Task: estimate the r²SCAN result for YRhF7 (P21/c).
Answer: b-axis hole mass m_h,b 12 mₑ and effective hole mass along a direction tilted 11° from the normal to the a–b plane 23 mₑ